Calculated properties

Q: What does HSE06 hybrid DFT give for Ga_Si at the C54-TiSi2(111)/Si(001) interface (1.12×10¹⁴ atoms/cm²) (remark: an idealized interface; the same calculation in r2SCAN failed its lab check)?
A: The shift of the electron barrier (doped less clean) is 0.01 eV.

Task: estimate the r2SCAN meta-GGA result for La in place of Ti at the interface of C49-TiSi2(010) on Si(001) (0.84×10¹⁴ per cm²) (remark: an idealized interface; this method failed its lab check).
Answer: shift of the electron barrier (doped less clean) 0.01 eV

Task: estimate the HSE06 hybrid DFT result for ZrSi2(010)/Si(001) interface with interstitial Cl (1.69×10¹⁴ atoms/cm²) (remark: another sort of site lies lower; a lone dopant may differ; an idealized interface; the same calculation in r2SCAN failed its lab check).
Answer: shift of the electron barrier (doped less clean) 0.13 eV